First-principles data

PBE gives K2Mo2RuAs3 (space group Amm2) a formation energy from the elements of -0.4 eV per atom.

HSE06+D3 predicts that monoclinic PbSnI4 (space group P2_1/m) has a formation energy from the elements of -0.6 eV per atom.